Calculated properties

* TaAlBa₂O₆ in Fm3̄m, No. 225: PET-OMat-S (machine-learned potential) cell volume V 522.4 Å³, number of formula units Z 4, volume per atom 13.06 Å³
* FeHf₆Sb₂ in P6̄2m, No. 189: SCAN cell volume V (9 atoms) 179.3 Å³, volume per atom 19.92 Å³
* Ag2In in C2/c: r2SCAN meta-GGA cell volume V (Z = 4) 226.7 Å³, volume per atom 18.89 Å³
* Ge: Tersoff (force field) cell volume V (8 atoms) 181.0 Å³, volume per atom 22.63 Å³
* Ag₁₇Ba₂ in R3̄m, No. 166: r2SCAN+rVV10 cell volume V (hexagonal axes) 1153 Å³, number of atoms in the cell 57
* WGeSi in I4mm, No. 107: PET-OMat-S (machine-learned potential) cell volume V (Z = 2) 87.20 Å³
* rock-salt HgTe: DFT-LDA cell volume V (Z = 4) 209.8 Å³
* InLiSe₂ in Pna2₁, No. 33: HSE06 hybrid DFT cell volume V (16 atoms) 422.7 Å³
* Au₃Y₂Ca₂ in R3̄m, No. 166: r2SCAN meta-GGA cell volume V (hexagonal axes) 550.6 Å³, number of atoms in the cell 21
* GaInO₃ in R3m, No. 160: SevenNet-0+D3(BJ) (machine-learned potential) cell volume V (hexagonal axes) 176.6 Å³, number of atoms in the cell 15
* vacancy-ordered double perovskite Rb₂TeCl₆: r2SCAN meta-GGA cell volume V (Z = 4) 1087 Å³, volume per atom 30.20 Å³
* Ca4P2Te in I-42d: r2SCAN+rVV10 cell volume V (Z = 4) 713.4 Å³
* Cr2NiCu in P4/mmm: r2SCAN meta-GGA cell volume V (4 atoms) 48.20 Å³
* Zr2Ti3N5 in I4/mmm: DFT (PBEsol) cell volume V 208.6 Å³, number of formula units Z 2
* GaInScN₃ in P3m1, No. 156: MACE-MPA-0 (machine-learned potential) cell volume V (Z = 1) 68.08 Å³
* beta-MnO₂ in P4₂/mnm, No. 136: DFT (PBE) cell volume V (6 atoms) 56.49 Å³